compound, symmetry, case, functional, result, measured
Ge2 Pd13, P-1, -, DFT-r2SCAN, resistivity–mean free path product along the worst axis 17.3 ×10⁻¹⁶ Ω m², -
FePd3Au, C2/c, -, DFT-r2SCAN, computed band-gap energy 0.0 eV, -
Ge1 Li1 Os1 V1, F-43m, -, DFT-HSE06, m_e* 0.54 m_0, -
Ag1 Ca1 F6 Mg1, P4_2nm, -, DFT-r2SCAN, average volume per atom 14 Å^3/atom, -
CaScAu2, P4/mmm, -, DFT-r2SCAN, V_zz(Ca) -1.83 ×10²¹ V/m²; EFG asymmetry (Ca) 0.00; Ca NQCC (absolute value) 1.81 MHz; maximum calcium nuclear quadrupole resonance (NQR) frequency 0.387 MHz; V_zz(Sc) 0.89 ×10²¹ V/m²; EFG asymmetry (Sc) 0.00, -
Fe3 Pd2 Pt1 (010) surface, Cmmm, FePd termination above FePt, DFT-r2SCAN, change in distance of the outermost Fe atoms from the slab midplane on relaxation -0.15 Å; change in distance of the outermost Pd atoms from the slab midplane on relaxation 0.02 Å, -
TlNO3, R3m, -, DFT-PBEsol, formation enthalpy -0.7 eV atom⁻¹, TlNO3 (Pnma): formation enthalpy = -0.5031 eV/atom (298 K)
In2 O6 Sc1 Y1, R3, free carriers (electrons), HSE06+SOC, absolute Seebeck coefficient S(T = 900 K) at doping level N = 1e+18 cm⁻³ -515 μV K⁻¹; absolute Seebeck coefficient S(T = 900 K) at doping level N = 1e+19 cm⁻³ -319 μV K⁻¹; absolute Seebeck coefficient S(T = 900 K) at doping level N = 1e+20 cm⁻³ -141 μV K⁻¹, -
P2 Zn1, Pna2_1, -, HSEsol+SOC, computed band-gap energy 2.1 eV, "P2 Zn1 (β): band gap = 1.6 eV (single crystal, direct, forbidden transition, E perpendicular to c, optical absorption)"
Cd3 S4 Zn1, R-3m, under an applied pressure of 8 GPa, B1WC, computed band-gap energy 1.0 eV, -
AgTaF6, P-31c, -, DFT-HSE06, computed band-gap energy 5.4 eV, -
PtAuZn2, Pmm2, -, DFT-r2SCAN, ⟨q_Bader⟩(Pt) -0.75 e; ⟨q_Bader⟩(Au) -0.53 e; ⟨q_Bader⟩(Zn) 0.64 e, -